Calculated properties

| Crystal | Symmetry | Case | Theory | Remark | Result |
|---|---|---|---|---|---|
| Pt5SnP | P4/mmm | - | SCAN | - | mean atomic volume 15.4 Å³ per atom |
| Na₂InCO₇P | P2₁/m | - | r2SCAN | - | bandgap (r2SCAN, SOC not included) 3.69 eV |
| Bi₂SeS₂ | R3m | - | r2SCAN+rVV10 | - | ΔH_f -0.43 eV per atom |
| Al₂GeSe | I4̄2d | (110)-oriented surface, outermost layer Al₂GeSe, subsurface Al₂GeSe | r2SCAN | - | surface energy per unit area 0.73 J/m2 |
| melt-quenched amorphous Al₂HfO₅ | - | Co substituting for Hf | HSE06 | this method missed its lab check; a learned potential made the glass | site-to-site standard deviation of the vertical transition level (0 → -1) relative to the valence band maximum 0.28 eV; site-to-site standard deviation of the vertical transition level (-1 → -2) relative to the valence band maximum 0.32 eV; site-to-site standard deviation of the vertical transition level (-2 → -1) relative to the valence band maximum 0.19 eV; site-to-site standard deviation of the vertical transition level (-3 → -2) relative to the valence band maximum 0.36 eV |
| AgBa₃F₇ | Cmcm | - | r2SCAN | - | m*_DOS (electrons) 0.62 m0; effective density of states for electrons at T = 300 K 1.2e+19 per cm³; splitting between the lowest and second-lowest conduction bands 1.79 eV; valence-band hole effective mass 5.2 m0; hole DOS effective mass 11 m0; 300 K effective density of valence-band states N_V 9.1e+20 per cm³ |
| OsCu₂Cl₆ | R3̄ | - | r2SCAN+rVV10 | - | distance between the nearest copper and chlorine atoms 2.22 Å; distance between the nearest osmium and chlorine atoms 2.34 Å |
| Ba2Cu2Al | R-3m | - | r2SCAN+rVV10 | - | plasma frequency ω_p 3.73 eV; v_F,rms 5.68 ×10⁵ m/s; figure of merit ρ_0λ 22.1 ×10⁻¹⁶ Ω m²; plasma frequency along the direction where it is lowest 2.25 eV; highest plasma frequency ω_p in any direction 4.28 eV; best-axis ρλ 17.8 ×10⁻¹⁶ Ω m² |
| TaCuO₃ | C2/m | T = 600 K | r2SCAN | - | cubic anharmonic force as a percentage of the harmonic force at classical thermal displacements 23; percent 4-phonon contribution to τ⁻¹ of heat-carrying phonons 29; tunnelling contribution as a percentage of thermal conductivity 31 |
| SnInAgS₄ | Imma | - | DD-r2SCANH with spin-orbit coupling | - | difference between the lowest direct and fundamental band gaps (E_dir − E_g) in DD-r2SCANH 0.11 eV |
| In₈Cu₁₆YB₇Se₃₂ | P4̄ | - | r2SCANh | - | mean atomic volume 21.1 Å³ per atom |
| RhNiMg | Imma | - | r2SCAN | - | elastic stiffness constant C11 245 GPa; elastic stiffness constant C12 90.0 GPa; elastic stiffness constant C13 109 GPa; elastic stiffness constant C22 271 GPa; elastic stiffness constant C23 126 GPa; elastic stiffness constant C33 224 GPa |